DFT results

Q: What does LAK give for CoIn4 (space group Pm-3m)?
A: The unit cell volume is 131.9 Å³, the number of formula units Z is 1 and the volume per atom is 26.37 Å³.

Task: estimate the r²SCAN result for YGe3N5 (space group P21/c).
Answer: unit cell volume (Z = 4) 481.0 Å³

Q: What does GGA-PBEsol give for Mn2FeGa (space group P4/mmm)?
A: The unit cell volume (Z = 1) is 46.39 Å³.

Q: What does r2SCAN+rVV10 give for LaAgTe2 (space group R-3m)?
A: The unit cell volume (hexagonal axes) is 503.8 Å³ and the number of formula units Z is 3.

Q: What does PET-OMat-S (machine-learned potential) give for Cr2AlO4 (space group I41/amd) (remark: doubtful)?
A: The unit cell volume is 292.9 Å³, the number of atoms in the cell is 28 and the volume per atom is 10.46 Å³.

Task: estimate the PET-MAD-S 1.6 (machine-learned potential) result for Au5Sn (space group R32).
Answer: unit cell volume (hexagonal axes) 335.1 Å³ and number of atoms in the cell 18

Q: What does r²SCAN give for Ce2Mn9Al8 (space group R-3m)?
A: The unit cell volume (hexagonal axes, 57 atoms) is 946.2 Å³.

Q: What does r2SCAN+rVV10 give for In2S3 (space group R-3m)?
A: The unit cell volume (hexagonal axes, 15 atoms) is 336.1 Å³.

Q: What does PET-OMat-S (machine-learned potential) give for SnPb2Ge8Si3 (space group Cm)?
A: The unit cell volume (28 atoms) is 730.5 Å³ and the volume per atom is 26.09 Å³.

Q: What does r²SCAN give for InAl3BAs5 (space group R3m)?
A: The unit cell volume (hexagonal axes) is 665.8 Å³ and the number of formula units Z is 3.

Q: What does r2SCAN+rVV10 give for EuBeF4 (space group I41/a)?
A: The unit cell volume (Z = 4) is 291.4 Å³ and the volume per atom is 12.14 Å³.

Task: estimate the MACE-MPA-0 (machine-learned potential) result for TaCuZn2 (space group P4/mmm).
Answer: unit cell volume (4 atoms) 57.64 Å³

Task: estimate the LAK result for alpha-Sn (space group Fd-3m).
Answer: unit cell volume 304.4 Å³ and number of atoms in the cell 8

Q: What does r2SCAN+rVV10 give for K2PbCl4 (space group Pbam)?
A: The unit cell volume is 427.3 Å³ and the number of atoms in the cell is 14.

Task: estimate the HSE result for GaAl4As5 (space group R3m).
Answer: unit cell volume (hexagonal axes) 688.2 Å³, number of formula units Z 3 and volume per atom 22.94 Å³

Q: What does r²SCAN give for Ir2S3 (space group Pbcn)?
A: The unit cell volume is 316.0 Å³, the number of formula units Z is 4 and the volume per atom is 15.80 Å³.

Task: estimate the r²SCAN result for Li2AuPS4 (space group C2).
Answer: unit cell volume (Z = 2) 333.0 Å³

Q: What does CHGNet 0.3.0 (machine-learned potential) give for AuNiO2 (space group C2/c)?
A: The unit cell volume (Z = 4) is 194.4 Å³.

Task: estimate the GGA-PBEsol result for TiNbMo5 (space group Fmm2).
Answer: unit cell volume (28 atoms) 439.3 Å³

Q: What does r2SCAN+rVV10 give for Ti4CN3 (space group R-3m)?
A: The unit cell volume (hexagonal axes) is 230.2 Å³ and the number of atoms in the cell is 24.

Q: What does LDA give for GaAlTe3 (space group Cc)?
A: The unit cell volume is 606.3 Å³ and the number of atoms in the cell is 20.

Q: What does r2SCAN+D3(BJ)-ATM give for SrCa3Ge2 (space group Pmc21)?
A: The unit cell volume is 344.4 Å³ and the number of formula units Z is 2.

Q: What does HSE give for ZnInAsSe (space group R3m)?
A: The unit cell volume (hexagonal axes) is 312.0 Å³ and the number of formula units Z is 3.

Q: What does HSE give for MnRh2Ga4 (space group P4/mmm)?
A: The unit cell volume is 106.6 Å³ and the number of atoms in the cell is 7.